Calculated properties

In5IrSm3 [P-62m] by r²SCAN -> volume of the conventional unit cell (Z = 2) 456.8 Å³, volume per atom 25.38 Å³